Simulation summary

According to r2SCAN meta-GGA, CoFeB2 [No. 26] (remark: the magnetic order is undecided) has a magnetization M of 0.0 μB/atom.

According to r2SCAN+rVV10, BiAlCdTe [No. 31] has a crystallographic density Dx of 5.98 g/cc, a decomposition energy (negative if stable) of 10 meV atom⁻¹ and a cohesive energy (E_coh) of 2.77 eV atom⁻¹.

According to r2SCAN meta-GGA, InZnMg6 [No. 187] has a ΔEf of -0.1 eV atom⁻¹.

According to r2SCAN+rVV10, Ti3US8 [No. 12] has a mean net atomic charge of U from Bader analysis of 2.09 e, a mean net atomic charge of Ti from Bader analysis of 1.85 e and a mean net atomic charge of S from Bader analysis of -0.95 e.

According to r2SCAN meta-GGA, Ga2InAuSr [No. 44] has a mean net atomic charge of Sr from Bader analysis of 1.42 e, a mean net atomic charge of Au from Bader analysis of -1.22 e, a mean net atomic charge of In from Bader analysis of 0.16 e and a mean net atomic charge of Ga from Bader analysis of -0.18 e.

According to r2SCAN+U, CoCuAg2F6 [No. 14] has a conduction-band effective mass of 3.20 m_e.

According to r2SCAN meta-GGA, GaRhZr [No. 62] has a mean Bader basin volume V_Bader of Zr of 14.5 Å³, a mean Bader basin volume V_Bader of Rh of 20.9 Å³ and a mean Bader basin volume V_Bader of Ga of 15.5 Å³.

According to optB88-vdW, NbW6Mo [P4/mmm] has a DOS within ~0.4 eV of EF of 0.451 states/eV per atom.

According to PET-OMat-S (machine-learned potential), Hf4TiV [Amm2] has a softest optical mode frequency at q = 0 (negative if unstable) of -40.64 cm⁻¹.

According to r2SCAN meta-GGA, Al3AgLa3 [No. 12] has an optical reflectivity R at 450 nm of 59 %, an optical reflectivity R at 550 nm of 59 %, an optical reflectivity R at 633 nm of 59 % and an optical reflectivity R at 650 nm of 59 %.

According to r2SCAN+U, SnNiF4 [No. 2] (at T = 300 K) has a frequency at 50% cumulative lattice thermal conductivity for 100 nm grains of 65 cm⁻¹ and a frequency at 90% cumulative lattice thermal conductivity for 100 nm grains of 310 cm⁻¹.

According to HSE06+SOC, n-type conduction in cubic perovskite HgRbF3 has a 900 K Seebeck coefficient when doped to 1e+18 carriers per cubic centimeter of -511 μV K⁻¹, a 900 K Seebeck coefficient when doped to 1e+19 carriers per cubic centimeter of -315 μV K⁻¹ and a 900 K Seebeck coefficient when doped to 1e+20 carriers per cubic centimeter of -137 μV K⁻¹.